r²SCAN+rVV10 with HSE06 band edges gives the I-4 zinc aluminum selenide (100)/I-42d copper indium diselenide (103) interface a barrier height for holes going from the film to the substrate of -0.858 eV and a barrier height for electrons going from the substrate to the film of 1.63 eV.
r2SCAN meta-GGA gives tetragonal In4NbMg2 (No. 139) a plasma energy ħω_p of 4.79 eV, a Fermi-surface rms average of vF of 6.60 ×10⁵ m/s, a figure of merit ρ0λ of 15.2 ×10⁻¹⁶ Ω m², a lowest plasma frequency ωp of 4.19 eV, a maximum Drude plasma frequency of 5.06 eV and a resistivity × MFP along the best axis of 14.1 ×10⁻¹⁶ Ω m².